Simulation summary

GaLaTe2 (space group P2_1/m)
functional: HSE06
κL along the highest-κL direction (BTE, HSE06, 300 K): 1.26 W/m·K